DFT results

formula, theory, remark, result
Cd0.625Mg0.375Te/CdS0.3125Te0.6875 on CdTe(001), HSE06+SOC, -, CBM of CdS0.3125Te0.6875 relative to Cd0.625Mg0.375Te -0.621 eV; VBM of Cd0.625Mg0.375Te relative to CdS0.3125Te0.6875 -0.161 eV; calculated Eg(Cd0.625Mg0.375Te) 1.831 eV; calculated Eg(CdS0.3125Te0.6875) 1.050 eV
Ge–Si1−xGex (x = 0.15625) heterointerface on a (001) Si0.25Ge0.75 substrate, HSE06+SOC, -, CBM of Si0.84375Ge0.15625 relative to Ge -0.602 eV; VBM of Ge relative to Si0.84375Ge0.15625 0.576 eV; calculated Eg(Ge) 0.704 eV; calculated Eg(Si0.84375Ge0.15625) 0.678 eV
LaScO3–CaZrO3 heterointerface on a (001) LaSc0.25In0.75O3 substrate, a dielectric-dependent hybrid+SOC, this method failed a lab check: barrier for electrons, CBM of CaZrO3 relative to LaScO3 -0.585 eV
NaSbO3–AgTaO3 heterointerface on a (001) CaTiO3 substrate, a dielectric-dependent hybrid+SOC, this method failed a lab check: barrier for electrons, CBM of AgTaO3 relative to NaSbO3 0.866 eV
InxGa1−xAs (x = 0.875)–InxAl1−xP (x = 0.6875) heterointerface on a (001) InP substrate, HSE06+SOC, -, CBM of In0.6875Al0.3125P relative to In0.875Ga0.125As 0.880 eV; VBM of In0.875Ga0.125As relative to In0.6875Al0.3125P 0.585 eV; calculated Eg(In0.875Ga0.125As) 0.369 eV; calculated Eg(In0.6875Al0.3125P) 1.835 eV
InAs–In0.5625Al0.4375As0.6875Sb0.3125 heterointerface on a (001) InAs substrate, HSE06+SOC, -, CBM of In0.5625Al0.4375As0.6875Sb0.3125 relative to InAs 0.675 eV; VBM of InAs relative to In0.5625Al0.4375As0.6875Sb0.3125 -0.092 eV; calculated Eg(InAs) 0.300 eV; calculated Eg(In0.5625Al0.4375As0.6875Sb0.3125) 0.882 eV
InAs1−xPx (x = 0.9375)–InxGa1−xP (x = 0.75) heterointerface on a (001) InP substrate, HSE06+SOC, -, CBM of In0.75Ga0.25P relative to InAs0.0625P0.9375 0.071 eV; VBM of InAs0.0625P0.9375 relative to In0.75Ga0.25P -0.043 eV; calculated Eg(InAs0.0625P0.9375) 1.309 eV; calculated Eg(In0.75Ga0.25P) 1.337 eV
GaAs1−xPx (x = 0.0625)–AlAs1−xPx (x = 0.5) heterointerface on a (001) GaAs substrate, HSE06+SOC, -, CBM of AlAs0.5P0.5 relative to GaAs0.9375P0.0625 -0.169 eV; VBM of GaAs0.9375P0.0625 relative to AlAs0.5P0.5 0.737 eV; calculated Eg(GaAs0.9375P0.0625) 1.35 eV; calculated Eg(AlAs0.5P0.5) 1.92 eV
GaP–GaAs heterointerface on a (110) GaAs0.75P0.25 substrate, HSE06+SOC, -, CBM of GaAs relative to GaP -0.112 eV; VBM of GaP relative to GaAs -0.455 eV; calculated Eg(GaP) 1.94 eV; calculated Eg(GaAs) 1.38 eV
InxGa1−xAs (x = 0.375)–InxAl1−xP (x = 0.3125) heterointerface on a (001) In0.25Ga0.75As substrate, HSE06+SOC, -, CBM of In0.3125Al0.6875P relative to In0.375Ga0.625As 0.400 eV; VBM of In0.375Ga0.625As relative to In0.3125Al0.6875P 0.708 eV; calculated Eg(In0.375Ga0.625As) 0.770 eV; calculated Eg(In0.3125Al0.6875P) 1.88 eV
Si0.15625Ge0.84375/Ge0.9375Sn0.0625 on Ge(001), HSE06+SOC, -, CBM of Ge0.9375Sn0.0625 relative to Si0.15625Ge0.84375 -0.0708 eV; VBM of Si0.15625Ge0.84375 relative to Ge0.9375Sn0.0625 -0.227 eV; calculated Eg(Si0.15625Ge0.84375) 0.844 eV; calculated Eg(Ge0.9375Sn0.0625) 0.546 eV
In0.1875Ga0.8125As/In0.125Al0.8125Ga0.0625As0.8125P0.1875 on Al0.6875Ga0.3125As(001), HSE06+SOC, -, CBM of In0.125Al0.8125Ga0.0625As0.8125P0.1875 relative to In0.1875Ga0.8125As 0.353 eV; VBM of In0.1875Ga0.8125As relative to In0.125Al0.8125Ga0.0625As0.8125P0.1875 0.570 eV; calculated Eg(In0.1875Ga0.8125As) 1.03 eV; calculated Eg(In0.125Al0.8125Ga0.0625As0.8125P0.1875) 1.95 eV
Hg0.1875Mg0.8125S/AlAs0.25P0.75 on Ge(110), HSE06+SOC, this method failed a lab check: barrier for electrons, CBM of AlAs0.25P0.75 relative to Hg0.1875Mg0.8125S 0.112 eV
AlAs0.25P0.6875Sb0.0625/Al0.875Ga0.125As0.875P0.125 on GaP0.9375Sb0.0625(001), HSE06+SOC, -, CBM of Al0.875Ga0.125As0.875P0.125 relative to AlAs0.25P0.6875Sb0.0625 0.175 eV; VBM of AlAs0.25P0.6875Sb0.0625 relative to Al0.875Ga0.125As0.875P0.125 -0.191 eV; calculated Eg(AlAs0.25P0.6875Sb0.0625) 1.735 eV; calculated Eg(Al0.875Ga0.125As0.875P0.125) 1.720 eV
SrxPb1−xZrO3 (x = 0.5)–BaZrO3 heterointerface on a (001) BaZrO3 substrate, a dielectric-dependent hybrid+SOC, this method failed a lab check: barrier for electrons, CBM of BaZrO3 relative to Sr0.5Pb0.5ZrO3 -0.183 eV
AlxGa1−xAs (x = 0.75)–Al0.625Ga0.375As0.5625P0.4375 heterointerface on a (001) AlAs0.6875P0.3125 substrate, HSE06+SOC, -, CBM of Al0.625Ga0.375As0.5625P0.4375 relative to Al0.75Ga0.25As -0.065 eV; VBM of Al0.75Ga0.25As relative to Al0.625Ga0.375As0.5625P0.4375 0.155 eV; calculated Eg(Al0.75Ga0.25As) 1.882 eV; calculated Eg(Al0.625Ga0.375As0.5625P0.4375) 1.971 eV
Zn0.1875Cd0.8125S/Al0.5625Ga0.4375As0.75P0.25 on Ge(110), HSE06+SOC, this method failed a lab check: barrier for electrons, CBM of Al0.5625Ga0.4375As0.75P0.25 relative to Zn0.1875Cd0.8125S 0.837 eV
In0.3125Al0.6875P/AlP on GaAs0.1875P0.8125(001), HSE06+SOC, -, CBM of AlP relative to In0.3125Al0.6875P -0.139 eV; VBM of In0.3125Al0.6875P relative to AlP 0.315 eV; calculated Eg(In0.3125Al0.6875P) 2.053 eV; calculated Eg(AlP) 2.229 eV
GaP1−xSbx (x = 0.1875)–Al0.875Ga0.125As0.875P0.125 heterointerface on a (001) GaAs substrate, HSE06+SOC, -, CBM of Al0.875Ga0.125As0.875P0.125 relative to GaP0.8125Sb0.1875 -0.0610 eV; VBM of GaP0.8125Sb0.1875 relative to Al0.875Ga0.125As0.875P0.125 0.562 eV; calculated Eg(GaP0.8125Sb0.1875) 1.46 eV; calculated Eg(Al0.875Ga0.125As0.875P0.125) 1.96 eV
Al0.4375Ga0.5625As0.625P0.375–Ge heterointerface on a (110) Ge substrate, HSE06+SOC, this method failed a lab check: barrier for electrons, CBM of Ge relative to Al0.4375Ga0.5625As0.625P0.375 -0.265 eV
PbSnO3–KNbO3 heterointerface on a (001) PbSnO3 substrate, a dielectric-dependent hybrid+SOC, this method failed a lab check: barrier for electrons, CBM of KNbO3 relative to PbSnO3 -0.576 eV
Sr0.5Pb0.5HfO3/PbZrO3 on PrScO3(001), a dielectric-dependent hybrid+SOC, this method failed a lab check: barrier for electrons, CBM of PbZrO3 relative to Sr0.5Pb0.5HfO3 -0.791 eV
AlxGa1−xAs (x = 0.75)–AlAs1−xPx (x = 0.625) heterointerface on a (001) Al0.75Ga0.25As substrate, HSE06+SOC, -, CBM of AlAs0.375P0.625 relative to Al0.75Ga0.25As -0.434 eV; VBM of Al0.75Ga0.25As relative to AlAs0.375P0.625 0.333 eV; calculated Eg(Al0.75Ga0.25As) 1.98 eV; calculated Eg(AlAs0.375P0.625) 1.88 eV
InxAl1−xP (x = 0.6875)–In0.375Al0.625As0.125P0.875 heterointerface on a (001) AlAs substrate, HSE06+SOC, -, CBM of In0.375Al0.625As0.125P0.875 relative to In0.6875Al0.3125P -0.177 eV; VBM of In0.6875Al0.3125P relative to In0.375Al0.625As0.125P0.875 0.138 eV; calculated Eg(In0.6875Al0.3125P) 2.13 eV; calculated Eg(In0.375Al0.625As0.125P0.875) 2.09 eV
In0.625Al0.375As0.5P0.5–InxGa1−xP (x = 0.75) heterointerface on a (001) InP substrate, HSE06+SOC, -, CBM of In0.75Ga0.25P relative to In0.625Al0.375As0.5P0.5 -0.228 eV; VBM of In0.625Al0.375As0.5P0.5 relative to In0.75Ga0.25P -0.016 eV; calculated Eg(In0.625Al0.375As0.5P0.5) 1.581 eV; calculated Eg(In0.75Ga0.25P) 1.337 eV
β-Al0.5In0.25Ga1.25O3–β-(InxGa1−x)2O3 (x = 0.125) heterointerface on a (010) β-In0.25Ga1.75O3 substrate, a dielectric-dependent hybrid+SOC, -, CBM of β-In0.25Ga1.75O3 relative to β-Al0.5In0.25Ga1.25O3 -0.427 eV; calculated Eg(β-Al0.5In0.25Ga1.25O3) 5.067 eV; calculated Eg(β-In0.25Ga1.75O3) 4.747 eV
CdxMg1−xS (x = 0.1875)–HgxMg1−xS (x = 0.0625) heterointerface on a (001) GaAs substrate, HSE06+SOC, -, CBM of Hg0.0625Mg0.9375S relative to Cd0.1875Mg0.8125S -0.082 eV; VBM of Cd0.1875Mg0.8125S relative to Hg0.0625Mg0.9375S 0.002 eV; calculated Eg(Cd0.1875Mg0.8125S) 3.889 eV; calculated Eg(Hg0.0625Mg0.9375S) 3.809 eV
Mg0.1875Cd0.125Zn0.6875O–ZnO heterointerface on a (10−10) ZnO substrate, HSE06+SOC, -, CBM of ZnO relative to Mg0.1875Cd0.125Zn0.6875O 0.079 eV; calculated Eg(Mg0.1875Cd0.125Zn0.6875O) 2.528 eV; calculated Eg(ZnO) 2.471 eV
InAs–AlAs heterointerface on a (001) In0.9625Ga0.0375P substrate, HSE06+SOC, -, CBM of AlAs relative to InAs 0.791 eV; VBM of InAs relative to AlAs 0.557 eV; calculated Eg(InAs) 0.317 eV; calculated Eg(AlAs) 1.67 eV
InxAl1−xN (x = 0.0625)–AlxGa1−xN (x = 0.5) heterointerface on a (0001) GaN substrate, HSE06+SOC, -, CBM of Al0.5Ga0.5N relative to In0.0625Al0.9375N -0.390 eV; calculated Eg(In0.0625Al0.9375N) 4.718 eV; calculated Eg(Al0.5Ga0.5N) 4.121 eV
InxGa1−xSb (x = 0.25)–AlxGa1−xSb (x = 0.5625) heterointerface on a (001) GaSb substrate, HSE06+SOC, -, CBM of Al0.5625Ga0.4375Sb relative to In0.25Ga0.75Sb 0.507 eV; VBM of In0.25Ga0.75Sb relative to Al0.5625Ga0.4375Sb 0.326 eV; calculated Eg(In0.25Ga0.75Sb) 0.400 eV; calculated Eg(Al0.5625Ga0.4375Sb) 1.23 eV
AlAs–AlxGa1−xAs (x = 0.125) heterointerface on a (001) Al0.125Ga0.875As substrate, HSE06+SOC, -, CBM of Al0.125Ga0.875As relative to AlAs -0.025 eV; VBM of AlAs relative to Al0.125Ga0.875As -0.513 eV; calculated Eg(AlAs) 1.974 eV; calculated Eg(Al0.125Ga0.875As) 1.436 eV